DFT results

Ni<sub>2</sub>Mg<sub>3</sub>Ho<sub>2</sub> (Cmmm), (101) face, spin-unpolarized | r2SCAN meta-GGA | surface formation energy: 1.04 J/m^2
gray antimony (Sb), (0001) face, Sb termination above Sb | r2SCAN+rVV10 | surface formation energy: 0.30 J/m^2
CaMnO3 (Pnma), (210) surface | r2SCAN+U | surface formation energy: 1.60 J/m^2
Sn<sub>3</sub>O<sub>4</sub> (P2<sub>1</sub>/c), (100) face | r2SCAN meta-GGA | surface formation energy: 0.08 J/m^2
Nb<sub>2</sub>Se (C2/m), (100) face, 13.9 Å slab | DFT (PBEsol) | surface formation energy: 1.07 J/m^2
LiNa<sub>2</sub>Cl<sub>2</sub> (P-3m1), (0001) face | r2SCAN+rVV10 | surface formation energy: 0.37 J/m^2
Cr<sub>2</sub>SiO<sub>4</sub> (Fddd), (113) face | r2SCAN meta-GGA | surface formation energy: 1.10 J/m^2
IrLa<sub>5</sub>S<sub>4</sub> (I4/m), (110) face | r2SCAN meta-GGA | surface formation energy: 0.82 J/m^2